r²SCAN gives orthorhombic Sc6CrRh5 [Immm, No. 71] a ΔE_hull of 20 meV/atom, an atomisation energy per atom of 5.45 eV/atom, a DOS at E_F of 0.26 per eV per atom, a bare linear specific-heat coefficient γ_b of 7.4 mJ/(mol K²) and a mass density of 6.84 g/cm^3.
r²SCAN gives Sc2ZrGaC [P4/mmm] a ΔE_hull of 41 meV/atom, an atomisation energy per atom of 5.58 eV/atom, a DOS at E_F of 0.37 per eV per atom, a bare linear specific-heat coefficient γ_b of 4.40 mJ/(mol K²) and a mass density of 4.89 g/cm^3.
r²SCAN predicts that YZn4 [I4/mmm] has a ΔE_hull of 10 meV/atom, an atomisation energy per atom of 2.36 eV/atom, a DOS at E_F of 0.47 per eV per atom, a bare linear specific-heat coefficient γ_b of 5.55 mJ/(mol K²) and a mass density of 6.59 g/cm^3.
r²SCAN gives orthorhombic CaRuGa2 [Cmcm, No. 63] a ΔE_hull of 72 meV/atom, an atomisation energy per atom of 3.93 eV/atom, a DOS at E_F of 0.57 per eV per atom, a bare linear specific-heat coefficient γ_b of 5.36 mJ/(mol K²) and a mass density of 6.10 g/cm^3.
r²SCAN gives Sc6In2ON [Fm-3m] a ΔE_hull of 0.0 meV/atom, an atomisation energy per atom of 5.11 eV/atom, a DOS at E_F of 0.57 per eV per atom, a bare linear specific-heat coefficient γ_b of 13.5 mJ/(mol K²) and a mass density of 5.00 g/cm^3.
r²SCAN predicts that rhombohedral Ni3InSnS2 [R-3m, No. 166] has a ΔE_hull of 0.0 meV/atom, an atomisation energy per atom of 4.09 eV/atom, a DOS at E_F of 0.43 per eV per atom, a bare linear specific-heat coefficient γ_b of 7.07 mJ/(mol K²), a mass density of 7.01 g/cm^3 and a heat of formation with spin-orbit effects included of -0.446 eV/atom.
r²SCAN predicts that trigonal CeAuSiH [P-3m1, No. 164] has a ΔE_hull of 0.0 meV/atom, an atomisation energy per atom of 4.33 eV/atom, a DOS at E_F of 0.30 per eV per atom, a bare linear specific-heat coefficient γ_b of 2.80 mJ/(mol K²), a mass density of 8.98 g/cm^3 and a heat of formation with spin-orbit effects included of -0.754 eV/atom.
r²SCAN+rVV10 gives monoclinic Ba4SI4 [C2/m, No. 12] a ΔE_hull of 32 meV/atom, an atomisation energy per atom of 3.90 eV/atom, a DOS at E_F of 0.52 per eV per atom, a bare linear specific-heat coefficient γ_b of 11.07 mJ/(mol K²), a mass density of 4.81 g/cm^3 and a heat of formation with spin-orbit effects included of -1.915 eV/atom.
r²SCAN predicts that LaIn5Al [P4/mmm] has a ΔE_hull of 54 meV/atom, an atomisation energy per atom of 3.08 eV/atom, a DOS at E_F of 0.44 per eV per atom, a bare linear specific-heat coefficient γ_b of 7.28 mJ/(mol K²) and a mass density of 6.67 g/cm^3.
r²SCAN gives orthorhombic LiMnUS4 [Imma, No. 74] a ΔE_hull of 26 meV/atom, an atomisation energy per atom of 4.60 eV/atom, a DOS at E_F of 0.12 per eV per atom, a bare linear specific-heat coefficient γ_b of 1.96 mJ/(mol K²), a mass density of 4.61 g/cm^3 and a heat of formation with spin-orbit effects included of -1.454 eV/atom.
r²SCAN predicts that Mg2PtZn3 [R-3m] has a ΔE_hull of 0.0 meV/atom, an atomisation energy per atom of 2.74 eV/atom, a DOS at E_F of 0.27 per eV per atom, a bare linear specific-heat coefficient γ_b of 3.78 mJ/(mol K²), a mass density of 7.66 g/cm^3 and a heat of formation with spin-orbit effects included of -0.477 eV/atom.
r²SCAN predicts that cubic YMnCo4 [F-43m, No. 216] has a ΔE_hull of 32 meV/atom, an atomisation energy per atom of 4.50 eV/atom, a DOS at E_F of 1.11 per eV per atom, a bare linear specific-heat coefficient γ_b of 15.66 mJ/(mol K²) and a mass density of 7.53 g/cm^3.
r²SCAN+rVV10 gives Th3P4-type Nd3Te4 (remark: 4f levels left out) a ΔE_hull of 41 meV/atom, a DOS at E_F of 0.67 per eV per atom, a bare linear specific-heat coefficient γ_b of 11.06 mJ/(mol K²), a mass density of 7.30 g/cm^3 and a heat of formation with spin-orbit effects included of -1.684 eV/atom. When it is measured, the density is 7.41 g/cm³ (cubic, theoretical density).
r²SCAN gives Sr4Ga2Si5 [P2/m] a ΔE_hull of 114 meV/atom, an atomisation energy per atom of 3.69 eV/atom, a DOS at E_F of 0.32 per eV per atom, a bare linear specific-heat coefficient γ_b of 8.4 mJ/(mol K²) and a mass density of 3.82 g/cm^3.
r²SCAN+U predicts that orthorhombic K2Na2NbW3O12 [Pmm2, No. 25] has a ΔE_hull of 16 meV/atom, a DOS at E_F of 0.07 per eV per atom, a bare linear specific-heat coefficient γ_b of 3.2 mJ/(mol K²), a mass density of 6.55 g/cm^3 and a density of states at the Fermi level with spin-orbit coupling of 0.08 per eV per atom.
r²SCAN predicts that Ca3MgIn3 [C2/m] has a ΔE_hull of 49 meV/atom, an atomisation energy per atom of 2.63 eV/atom, a DOS at E_F of 0.64 per eV per atom, a bare linear specific-heat coefficient γ_b of 10.57 mJ/(mol K²) and a mass density of 3.89 g/cm^3.
r²SCAN+U+rVV10 gives monoclinic Cu3O2(AsF6) [C2/m, No. 12] a ΔE_hull of 216 meV/atom, a DOS at E_F of 0.05 per eV per atom, a bare linear specific-heat coefficient γ_b of 1.4 mJ/(mol K²) and a mass density of 4.33 g/cm^3.
r²SCAN gives tetragonal FeNi2Ga3 [P4/mmm, No. 123] a ΔE_hull of 112 meV/atom, an atomisation energy per atom of 3.99 eV/atom, a DOS at E_F of 0.35 per eV per atom, a bare linear specific-heat coefficient γ_b of 4.92 mJ/(mol K²) and a mass density of 8.61 g/cm^3.
r²SCAN predicts that hexagonal Yb5CuSn3 [P63/mcm, No. 193] has a ΔE_hull of 43 meV/atom, an atomisation energy per atom of 3.28 eV/atom, a DOS at E_F of 2.16 per eV per atom, a bare linear specific-heat coefficient γ_b of 45.90 mJ/(mol K²), a mass density of 8.88 g/cm^3 and a heat of formation with spin-orbit effects included of -0.660 eV/atom.
r²SCAN predicts that hexagonal YCo4Al [P-6m2, No. 187] has a ΔE_hull of 76 meV/atom, an atomisation energy per atom of 4.63 eV/atom, a DOS at E_F of 0.60 per eV per atom, a bare linear specific-heat coefficient γ_b of 8.52 mJ/(mol K²) and a mass density of 6.83 g/cm^3.
r²SCAN gives orthorhombic MgGaSn2 [Cmmm, No. 65] a ΔE_hull of 172 meV/atom, an atomisation energy per atom of 2.70 eV/atom, a DOS at E_F of 0.41 per eV per atom, a bare linear specific-heat coefficient γ_b of 3.84 mJ/(mol K²), a mass density of 5.95 g/cm^3 and a heat of formation with spin-orbit effects included of 0.068 eV/atom.
r²SCAN predicts that tetragonal Pd2CuAl4 [P4/mmm, No. 123] has a ΔE_hull of 39 meV/atom, an atomisation energy per atom of 4.38 eV/atom, a DOS at E_F of 0.28 per eV per atom, a bare linear specific-heat coefficient γ_b of 4.62 mJ/(mol K²) and a mass density of 6.03 g/cm^3.
r²SCAN+U gives cubic Ba4MnTa3O12 [Im-3m, No. 229] a ΔE_hull of 42 meV/atom, a DOS at E_F of 0.17 per eV per atom, a bare linear specific-heat coefficient γ_b of 8.0 mJ/(mol K²), a mass density of 7.97 g/cm^3 and a heat of formation with spin-orbit effects included of -3.223 eV/atom.
r²SCAN predicts that Y2MgPd9 [P4/mmm] has a ΔE_hull of 13 meV/atom, an atomisation energy per atom of 4.64 eV/atom, a DOS at E_F of 0.73 per eV per atom, a bare linear specific-heat coefficient γ_b of 20.8 mJ/(mol K²) and a mass density of 9.70 g/cm^3.